First-principles data

With DFT (r2SCAN), we obtain for tetragonal titanium(III) oxyfluoride [No. 123] a width of the clear window above the lowest plasmon of 1.99 eV, a width of the hyperbolic range of photon energy of 0.71 eV, a chroma C* of 31, a lightness L* of 75, a redness a* of 3 and a yellowness b* of 31.
Calculations on orthorhombic NNb₂O₃ [No. 44] with DFT (r2SCAN) yield a width of the clear window above the lowest plasmon of 0.13 eV, a width of the hyperbolic range of photon energy of 0.94 eV, a chroma C* of 12, a lightness L* of 45, a redness a* of 7 and a yellowness b* of -9.
With DFT (r2SCAN), we obtain for NaBa2O [Cmme] a width of the clear window above the lowest plasmon of 0.68 eV, a width of the hyperbolic range of photon energy of 0.00 eV, a chroma C* of 20, a lightness L* of 73, a redness a* of 6 and a yellowness b* of 19.
With DFT (r2SCAN), we obtain for tetragonal Al₁₁Se₁₆ [No. 115] a width of the clear window above the lowest plasmon of 2.10 eV, a width of the hyperbolic range of photon energy of 0.00 eV, a chroma C* of 6, a lightness L* of 52, a redness a* of -1 and a yellowness b* of -6.